r²SCAN gives SrCaAu4In2 [R-3m] a ⟨q_Bader⟩(Sr) of 1.45 e, a ⟨q_Bader⟩(Ca) of 1.45 e, a ⟨q_Bader⟩(Au) of -0.97 e and a ⟨q_Bader⟩(In) of 0.49 e.
r²SCAN gives Pd2LaB2C [I4/mmm] a zz component of the La electric-field-gradient tensor in its principal axis system of 4.94 ×10²¹ V/m², a La-site field-gradient asymmetry parameter of 0.00, a magnitude of the La quadrupole coupling constant of 24.6 MHz, a highest zero-field quadrupole resonance frequency of the La nuclei of 5.27 MHz, a zz component of the Pd electric-field-gradient tensor in its principal axis system of 14.2 ×10²¹ V/m² and a Pd-site field-gradient asymmetry parameter of 0.00.
r²SCAN predicts that BeAg2GeTe4 [I-4] has a modulus of rigidity (G) of 19 GPa and an E of 51 GPa.
r2SCAN+rVV10 with HSE06 band edges predicts that Imma Zn2SnO4(001) [spinel (100)] on Fd-3m ZnRh2O4(100) has a valence-band edge of the film above that of the substrate of -1.01 eV and a conduction-band edge of the film above that of the substrate of -1.13 eV.
PBEsol+SOC gives Al5RhZr [P4/mmm] a density of states N(E) averaged over approximately E_F ± 0.2 eV of 0.335 states/eV per atom.
DD-RSH-CAM predicts that O vacancy in Mg2Pt3O8 [C2/m] (site 4i at 0.1 0 0.36) (remark: further charges may be stable) has a (0/-) charge transition level above the VBM of 2.70 eV, a (0/-) charge transition level below the CBM of 1.43 eV, a (-/2-) charge transition level above the VBM of 3.16 eV and a (-/2-) charge transition level below the CBM of 0.97 eV.
r²SCAN gives Li2TiF6 [P-31m] (+1.12% shear strain between [0001] and [1-100]) a lowest zone-centre optic mode frequency (negative when imaginary) of 181.2 cm-1, a mean electronic dielectric constant ε_∞ of 2.461 and a n_avg (long-wavelength limit, mean over directions) of 1.569.
r2SCAN+rVV10 gives C14H12O5 [P-1] a calculated direct band gap of 2.85 eV.